Calculated properties

When rhombohedral NaMg₄As₃ [No. 166] is calculated with r2SCAN meta-GGA, the formation energy is -0.77 eV/atom. When Rb2NaInBr6 [I4/m] is calculated with r²SCAN+rVV10, the electron density of states mass is 0.47 m_e, the effective density of conduction states at 300 K is 8.2e+18 per cm³, the distance to the next conduction band is 2.63 eV, the hole mass is 2.5 m_e, the hole density of states mass is 7.8 m_e and the effective density of valence states at 300 K is 5.5e+20 per cm³. When Hf2MnIr [Fm-3m] is calculated with r2SCAN meta-GGA (remark: metallic, and in good metals electrons carry most of the heat), the bulk over shear modulus is 1.96, the longitudinal sound speed is 4.73 km/s, the transverse sound speed is 2.61 km/s, the mean sound speed is 2.91 km/s, the Debye temperature is 340 K and the minimum lattice thermal conductivity is 0.86 W/(m K). We ran r2SCAN meta-GGA on orthorhombic Ti₂Rh₂Zn [No. 71] and found that its resistivity times mean free path along worst axis is 15.6 ×10⁻¹⁶ Ω m². We ran r2SCAN meta-GGA on MnRhPtGa [Pmmm] and found that its field gradient Vzz (Mn) is -2.12 ×10²¹ V/m², its quadrupole coupling size (Mn) is 16.9 MHz, its highest NQR line (Mn) is 5.07 MHz and its field gradient Vzz (Rh) is -4.08 ×10²¹ V/m². We ran HSE06 hybrid DFT on orthorhombic MgSiAs₂ [No. 33] and found that its density is 3.568 g/cm³, its mean distance to the nearest neighbour is 2.411 Å, its lattice constant a is 6.856 Å, its lattice constant b is 8.312 Å, its lattice constant c is 6.606 Å and its mean distance from the Si site to its 4 nearest neighbours is 2.359 Å. We ran DFT (PBEsol) on tetragonal LuGeS [No. 129] and found that its elastic constant C33 is 171.0 GPa, its elastic constant C44 is 40.51 GPa, its Poisson's ratio (Hill average) is 0.227, its longitudinal speed of sound in a polycrystal is 4.617 km/s, its transverse speed of sound in a polycrystal is 2.744 km/s and its elastic Debye temperature is 338.7 K. We ran r²SCAN+rVV10 with HSE06 band edges on a SrF₂ (110) [Fm3̄m]/CuInS₂ (110) [I4̄2d] junction and found that its valence offset (film less substrate) is -4.88 eV and its conduction offset (film less substrate) is 3.00 eV. We ran derived from diffusion Monte Carlo on cohesion (with LDA's fixed nodes) and from the RPA on formation and cohesion (on r²SCAN's orbitals) on BaSrF4 [I41/amd] and found that its shortfall of the RPA's cohesive energy is 0.10 eV per atom. We ran HSE06 hybrid DFT on triclinic C₁₃H₁₂ClNO₂ [No. 2] and found that its computed least direct gap is 3.79 eV and its computed band gap with spin-orbit coupling is 3.78 eV. We ran DFT (PBEsol) on rhombohedral Sr₂Pt₃Ge [No. 166] and found that its elastic constant C33 is 182.3 GPa, its elastic constant C44 is 23.54 GPa, its Poisson's ratio (Hill average) is 0.340, its longitudinal speed of sound in a polycrystal is 3.804 km/s, its transverse speed of sound in a polycrystal is 1.873 km/s and its elastic Debye temperature is 232.8 K. We ran r2SCAN meta-GGA on hexagonal La₂CrAl₃ [No. 194] and found that its nearest neighbours (Cr–Al) is 2.84 Å and its nearest neighbours (La–La) is 3.32 Å.